First-principles data

Sn5Se6 [C2/m]
functional: r2SCAN
unit cell volume (Z = 2): 609.1 Å³

monoclinic K2CaSn2S4 [No. 12]
functional: PBEsol
unit cell volume: 539.5 Å³
number of formula units Z: 2
volume per atom: 29.97 Å³

cubic NaLuRhSb [No. 215]
functional: PET-MAD-S 1.6 (machine-learned potential)
unit cell volume (Z = 4): 332.2 Å³
volume per atom: 20.77 Å³

rhombohedral Sr2BN2Cl [No. 166]
functional: r2SCAN+rVV10
unit cell volume (hexagonal axes): 366.8 Å³
number of formula units Z: 3
volume per atom: 20.38 Å³

Ga4SnS7 [Pc]
functional: r2SCAN
unit cell volume (24 atoms): 564.0 Å³

L12 HfAl3 [Pm-3m]
functional: PET-OMat-S (machine-learned potential)
unit cell volume: 68.33 Å³
number of formula units Z: 1
volume per atom: 17.08 Å³

rhombohedral Sc3S2 [No. 167]
functional: r2SCAN
unit cell volume (hexagonal axes, Z = 6): 597.3 Å³

rhombohedral SrAlGeO3(BO3) [No. 148]
functional: r2SCAN
unit cell volume (hexagonal axes, Z = 6): 687.0 Å³
volume per atom: 11.45 Å³

α-trizinc diphosphide
functional: vdW-DF2
unit cell volume: 853.2 Å³
number of atoms in the cell: 40
volume per atom: 21.33 Å³

triclinic Hf4NbMoC2N4 [No. 1]
functional: PET-MAD-S 1.6 (machine-learned potential)
unit cell volume (12 atoms): 135.7 Å³
volume per atom: 11.31 Å³

trigonal Ti2Nb4CN5 [No. 156]
functional: PET-OMat-S (machine-learned potential)
unit cell volume: 130.1 Å³
number of formula units Z: 1
volume per atom: 10.84 Å³

La4Sn3Ge [Cm]
functional: SevenNet-l3i5 (machine-learned potential)
unit cell volume (16 atoms): 497.8 Å³

orthorhombic Ca3Pd2Sb2 [No. 57]
functional: r2SCAN
unit cell volume: 681.5 Å³
number of formula units Z: 4

hexagonal Hf2ZrB6 [No. 194]
functional: r2SCAN
unit cell volume: 180.4 Å³
number of atoms in the cell: 18

orthorhombic W2Co3PtNi2 [No. 25]
functional: PBEsol
unit cell volume: 96.10 Å³
number of atoms in the cell: 8
volume per atom: 12.01 Å³

trigonal Y2Ag6Al [No. 164]
functional: r2SCAN
unit cell volume (Z = 1): 181.5 Å³